Calculated properties

crystal	symmetry	functional	E_f [eV atom⁻¹]
MnCrO4	P21/c, no. 14	r2SCAN+U	-1.9
Ni3Ta2S8	C2/m	PBE	-0.7
CaVSiO4	Imma, no. 74	r2SCAN+U	-2.9
Ca26MgO27	Fm-3m, no. 225	r2SCAN+rVV10	-3.3